Simulation summary

Calculations on Mg2Y2Au2AgZn (P-4m2) (on the lattice of Mg2Sc2Au2AgZn) with PBEsol yield an electron-phonon resistivity at 300 K of 23.0 μΩ-cm.

Calculations on TiW3 (P4/mmm) with r2SCAN yield an electron-phonon resistivity at 300 K of 9.5 μΩ-cm.

Calculations on Zr2VZn (P4/mmm) (in the Ti2VZn lattice) with PBEsol yield an electron-phonon resistivity at 300 K of 40.9 μΩ-cm.

With PBEsol, we obtain for MnIrZn2 (I4/mmm) an electron-phonon resistivity at 300 K of 9.5 μΩ-cm.

Calculations on ordered Hf0.5Ti0.5B2 (P6/mmm) with r2SCAN yield an electron-phonon resistivity at 300 K of 5.9 μΩ-cm.

Calculations on Cu2Sn (P4/nmm) with r2SCAN yield an electron-phonon resistivity at 300 K of 6.3 μΩ-cm.

With r2SCAN, we obtain for Sc3Ge2S (Immm) an electron-phonon resistivity at 300 K of 28.0 μΩ-cm.

With PBEsol, we obtain for PbSc3Te6 (C2/m) an electron-phonon resistivity at 300 K of 50.4 μΩ-cm.

Calculations on Y3RhO (Pnma) with PBEsol yield an electron-phonon resistivity at 300 K of 175.5 μΩ-cm.

Calculations on NbW4 (I4/mmm) with r2SCAN yield an electron-phonon resistivity at 300 K of 4.6 μΩ-cm.

With PBEsol, we obtain for IrRu3 (Cmmm) an electron-phonon resistivity at 300 K of 7.1 μΩ-cm.

Calculations on CaCo2As2 (I4/mmm) with PBEsol yield an electron-phonon resistivity at 300 K of 24.0 μΩ-cm.

With PBEsol, we obtain for Mg3Rh2Cu (P4/mmm) an electron-phonon resistivity at 300 K of 7.5 μΩ-cm.

With r2SCAN, we obtain for La3Au4Si4 (Immm) an electron-phonon resistivity at 300 K of 51.4 μΩ-cm.

With r2SCAN, we obtain for YbPdH3 (Pm-3m) an electron-phonon resistivity at 300 K of 8.5 μΩ-cm.

With PBEsol, we obtain for BaIrGa2 (R-3m) an electron-phonon resistivity at 300 K of 35.6 μΩ-cm.